La2CuCdAs2O2 (P-4m2, no. 115)
functional: r2SCAN
n(Cd 4d) per atom summed over filled states: 9.9
occupied Cd 4d band center relative to the Fermi level: -8.71 eV
n(As 4s) per atom summed over filled states: 1.7
occupied As 4s band center relative to the Fermi level: -10.53 eV
n(As 4p) per atom summed over filled states: 4.2
occupied As 4p band center relative to the Fermi level: -2.20 eV